rubidium sodium bromide Rb3NaBr4 (Pm-3m, #221)
functional: PBEsol
remark: doubtful: the cell and its end members may not have kept one structure
energy of mixing from NaBr and RbBr in the Fm-3m structure: 47.33 meV/atom